Q: What does r2SCAN+rVV10 with HSE06 band edges give for triclinic RbSb2Po4 [P-1]?
A: The p-type doping limit above the VBM is -0.01 eV.

Q: What does r2SCAN with HSE06 band edges give for tetragonal Ag2BeSnS4 [I-4]?
A: The p-type doping limit above the VBM is 0.25 eV and the depth of the n-type pinning level below EC is 0.40 eV.

Task: estimate the r2SCAN with HSE06 band edges result for orthorhombic ZnGaAlO4 [Imma].
Answer: p-type doping limit above the VBM 2.03 eV and depth of the n-type pinning level below EC 0.21 eV

Task: estimate the r2SCAN+rVV10 with HSE06 band edges result for Ge3TeSe2 [P3m1].
Answer: p-type doping limit above the VBM -0.48 eV and depth of the n-type pinning level below EC 0.56 eV

Task: estimate the r2SCAN+rVV10 with HSE06 band edges result for Y2MgSe4 [Fd-3m].
Answer: p-type doping limit above the VBM 0.29 eV and depth of the n-type pinning level below EC -0.63 eV

Q: What does r2SCAN with HSE06 band edges give for beta-RbNdMo2O8 (remark: only lower bounds)?
A: The p-type doping limit above the VBM is 1.88 eV.